Compound & Symmetry & System & Method & Remark & Dissociative adsorption barrier of gas-phase N2 (RPBE) [eV] & RPBE energy barrier for N2 dissociation from the molecularly adsorbed state [eV] & RPBE energy of the N2 dissociation transition state relative to the gas-phase molecule and clean surface [eV] & RPBE dissociative adsorption energy of N2 (adjacent fragments) [eV] \\
\hline
tetragonal Ba4Sb2Te & I-42d, tetragonal & (100) surface plane & RPBE & on (100), next to Ba and Sb & 3.45 & 3.55 & 3.45 & 1.94 \\